First-principles data

formula; symmetry; system; theory; remark; result
rhombohedral TlSbTe2 (thallium antimony ditelluride); R-3m, no. 166; at 300 K; r2SCAN+rVV10; -; "cutoff frequency for 50% of the phonon heat transport in 100 nm grains 32 1/cm; cutoff frequency for 90% of the phonon heat transport in 100 nm grains 105 1/cm"
YBi3Ti3O12; Pc; -; DFT (r2SCAN); -; "per-atom electron population of the occupied Y(4d) states 1.1; centroid of the occupied Y 4d PDOS (E_VBM = 0) -2.89 eV; per-atom electron population of the occupied Bi(6s) states 1.8; centroid of the occupied Bi 6s PDOS (E_VBM = 0) -7.98 eV; per-atom electron population of the occupied Bi(6p) states 1.3; centroid of the occupied Bi 6p PDOS (E_VBM = 0) -3.48 eV"
SrPd2Pt3; P6/mmm; -; DFT (r2SCAN); -; DOS at the Fermi level 0.59 per eV per atom
BaVO2(PO4); P21/c; -; DFT (r2SCAN); -; "rms vibrational amplitude of barium along a single axis at T = 298 K 0.099 Å; rms vibrational amplitude of vanadium along a single axis at T = 298 K 0.080 Å; rms vibrational amplitude of phosphorus along a single axis at T = 298 K 0.083 Å; rms vibrational amplitude of oxygen along a single axis at T = 298 K 0.107 Å"
LuNbO4; P2/c; W on Nb's site; r2SCAN with HSE06 band edges; further charges may be stable; "transition level ε(+/0) measured from the VBM 3.72 eV; transition level ε(+/0) measured down from the CBM 1.25 eV"
orthorhombic Ba5Au6; Cmmm, no. 65; -; DFT (r2SCAN); -; resistivity–mean free path product along the worst axis 49.2 ×10⁻¹⁶ Ω m²
monoclinic AgGe13Si17P; Pm, no. 6; -; DFT (r2SCAN); -; "average Bader volume per Ag atom 22.1 Å3; average Bader volume per Ge atom 22.8 Å3; average Bader volume per Si atom 19.8 Å3; average Bader volume per P atom 23.5 Å3"
monoclinic IrBi2; P21/c, no. 14; -; r2SCAN+SOC; The undoped crystal's own electrons and holes change the coefficient by 10 μV/K or more up to 10²⁰ per cm³ at 300 K, up to 10²⁰ at 600 K and up to 10²¹ at 900 K, and the second set's often at heavier doping and lower temperature too. Those values, of which some even have their sign reversed, hang on the overlap, and on giving electrons and holes the same relaxation time. HSE06 gives these bands a gap of 0.07 eV; "intrinsic thermopower along the third most conductive direction at 300 K 19 μV/K; intrinsic thermopower along the third most conductive direction at 600 K 37 μV/K; intrinsic thermopower along the third most conductive direction at 900 K 25 μV/K"
hexagonal Hf2Ti3Ir; P63/mmc, no. 194; -; DFT (r2SCAN); -; "size of the Ti NMR quadrupolar coupling CQ 2.37 MHz; max. NQR freq. (Ti) 0.503 MHz"
Ba3RhIn2; C2/c; -; DFT (r2SCAN); -; "Drude plasma frequency 2.09 eV; √⟨v_F²⟩ 3.21 ×10⁵ m/s; resistivity–mean free path product (ρλ) 38.8 ×10⁻¹⁶ Ω m²; lowest Drude plasma frequency 1.24 eV; highest plasma frequency ωp in any direction 2.94 eV; resistivity scaling figure of merit ρλ for the best axis 22.2 ×10⁻¹⁶ Ω m²"
C18H20B2F6MnN12Sb; P-1; -; r2SCAN+rVV10; -; "size of the Sb NMR quadrupolar coupling CQ 5.78 MHz; max. NQR freq. (Sb) 1.55 MHz; principal component of the electric field gradient at the boron site -1.56 ×10²¹ V/m²; boron electric field gradient (EFG) asymmetry parameter 0.03; size of the B NMR quadrupolar coupling CQ 1.53 MHz; max. NQR freq. (B) 0.767 MHz"
rhombohedral ScSnSe3; R-3, no. 148; -; r2SCAN+rVV10; -; formation energy from the elements -1.13 eV/atom